With r2SCAN+rVV10, we obtain for KSrBiCl6 in P-31c, No. 163 (remark: without LO-TO splitting) an ω_max(Γ) of 249 cm⁻¹.

Calculations on Ba2HfZrO6 in Fm-3m, No. 225 (external pressure of 20 GPa) with GGA-PBEsol yield a min. optical phonon freq. at Γ (imag. as negative) of -102.0 cm⁻¹.

With r2SCAN+rVV10, we obtain for Rb3NaU2Se6 in C2/m, No. 12 a centroid of the occupied Se 4p PDOS (E_F = 0) of -2.60 eV.

With r²SCAN, we obtain for Y4GeSiS2 in I-4m2, No. 119 an interband part of Im ε(ω) at a photon energy of 3 eV of 8.8 and an interband part of Im ε(ω) at a photon energy of 5 eV of 7.4.

Calculations on Ba3CoSb2O9 in P63/mmc, No. 194 with r2SCAN+U yield a vibrational free energy at 50 K of 55 meV/atom, a vibrational free energy at 100 K of 53 meV/atom, a vibrational free energy at 200 K of 39 meV/atom, a vibrational free energy at 298 K of 18 meV/atom, a vibrational free energy at 600 K of -87 meV/atom and a vibrational free energy at 1000 K of -282 meV/atom.

With HSE, we obtain for CuZn2AlS4 in I-42m a calculated E_g^dir of 3.02 eV, a theoretical density of 3.76 g/cm^3 and an energy above the lowest-energy combination of other phases of 1 meV/atom.

Calculations on CsLiUCl5 in C2/c, No. 15 with r2SCAN+U yield a hole effective density of states (Nv) at 300 K of 1e+21 per cm³ and a VB1–VB2 splitting in the spin channel of the VBM of 0.00 eV.

With MACE-MPA-0 (machine-learned potential), we obtain for CaAg4Sb2 in R-3m, No. 166 an atomic volume of 22.8 A^3/atom.

Calculations on Co6Li2CdSi3 in Cmmm, No. 65 with EV93 (remark: doubtful: the average over energy may be far from the value at the Fermi level itself, and can even change the other way) yield a mean density of states in a window of roughly ±0.4 eV centred on E_F of 0.628 states/eV per atom.

Calculations on BaPt4Si4 in I4/m, No. 87 with r²SCAN yield an avg. Bader vol. (Ba) of 25.8 Å³, an avg. Bader vol. (Pt) of 24.5 Å³ and an avg. Bader vol. (Si) of 10.7 Å³.

With r²SCAN, we obtain for tetragonal γ-lithium aluminum oxide a minimum aluminum–oxygen bond distance d_min of 1.76 angstrom and a minimum lithium–oxygen bond distance d_min of 1.94 angstrom.

Calculations on Ag3PbCl2F6 in C2/m with HSE yield a calculated electronic band gap of 0.00 eV.

With r²SCAN, we obtain for WMoO6 in Amm2, No. 38 a bulk modulus B_0 of 130 GPa.

With r2SCAN+SOC, we obtain for TaCu5 in P4/mmm, No. 123 an E_form of 0.07 eV per atom.

Calculations on Ca11Al14O32 in C2, No. 5 with r²SCAN (remark: without LO-TO splitting) yield an ω_max(Γ) of 980 cm⁻¹.

Calculations on NaNbO2 in R3m with GGA-PBEsol yield a single-crystal elastic constant C13 of 45.42 GPa, a single-crystal elastic constant C33 of 277.7 GPa, a single-crystal elastic constant C44 of 59.01 GPa, a Poisson's ratio (Voigt–Reuss–Hill average) of 0.242, a polycrystalline longitudinal sound velocity of 7.125 km/s and a polycrystalline shear wave velocity of 4.159 km/s.

With r2SCAN+rVV10, we obtain for C12H4Cl4S4 in P21/c an effective hole mass parallel to b of 7.6 m₀, a hole effective mass along c of 8.9 m₀ and an effective mass of holes normal to the (100) plane of 36 m₀.

With PET-OMAD-S (machine-learned potential), we obtain for Cu3AgSn5 in I-4m2, No. 119 an E_form of 0.00 eV per atom.

Calculations on Mg2ZnN2 in C2/m, No. 12 with r²SCAN yield a calculated electronic band gap of 1.05 eV.

With r²SCAN, we obtain for Sr5Pd3 in I4/mcm, No. 140 a Sr 4d PDOS at E_F (states/eV/Sr atom) of 0.44 and a Pd 4d PDOS at E_F (states/eV/Pd atom) of 0.089.

With vdW-DF, we obtain for Ti5Ru3 in Im-3m, No. 229 (remark: doubtful: it includes the strain energy of another functional's geometry) an E_form of -0.55 eV per atom.

With r2SCAN+U, we obtain for hollandite-type AgMn4O8 a magnetization of 1.10 T and a degree of spin polarisation at the Fermi energy of 100 %.

Calculations on InAl5P6 in C222, No. 21 with HSE yield a min. optical phonon freq. at Γ (imag. as negative) of 95.42 cm⁻¹.

Calculations on Mn2Pd6Sb in C2/m, No. 12 with r²SCAN yield a second-order elastic constant C44 of 49.8 GPa, a second-order elastic constant C55 of 32.7 GPa, a second-order elastic constant C66 of 67.1 GPa, a second-order elastic constant C15 of 18.1 GPa, a second-order elastic constant C25 of -12.0 GPa and a second-order elastic constant C35 of -20.6 GPa.

Calculations on Ba3In2O5F2 in I4/mmm, No. 139 with r²SCAN yield an ab-plane hole mass of 0.55 m₀.

Calculations on Fm-3m CsF (100) deposited on Fm-3m PbS (100) with r2SCAN+rVV10 with HSE06 band edges yield a valence band offset ΔE_v (positive if lower in PbS) of -3.99 eV and a conduction band offset ΔE_c (positive if lower in PbS) of 2.91 eV.

Calculations on HfTiS4 in C2/m, No. 12 with HSE06+SOC yield an intrinsic Seebeck coefficient at 600 K of 115 μV K⁻¹ and an intrinsic Seebeck coefficient at 900 K of 101 μV K⁻¹.

With HSE, we obtain for the (100) facet of Ca3La2Si4 in P21/c, No. 14 (top layer Si, then La, from the bulk band edges) an E_vac − E_VBM of 4.55 eV.

Calculations on Rb2ReBr2Cl4 in I4/mmm with r2SCAN+rVV10 yield a ΔE_hull of 4 meV/atom, an energy of cohesion of 3.51 eV per atom, a theoretical density of 4.27 g/cm^3 and a DFT+SOC formation energy of -1.512 eV per atom.

Calculations on C18H36La2O18S6 in P-1, No. 2 with HSE yield a calculated electronic band gap of 5.14 eV.

With r²SCAN, we obtain for Nb4InC2Sb in P-6m2 an interband part of Im ε(ω) at a photon energy of 3 eV of 17 and an interband part of Im ε(ω) at a photon energy of 5 eV of 13.

Calculations on Sn substituting for In in Mg2Rh3In in P4/mmm (1 in 4) with r²SCAN yield a lattice parameter a of 3.143 angstrom, a unit-cell edge length c of 9.317 angstrom, an average distance from the impurity site to the 8 nearest atoms of 2.708 angstrom and a lattice volume change on a per-atom basis of 0.034 %.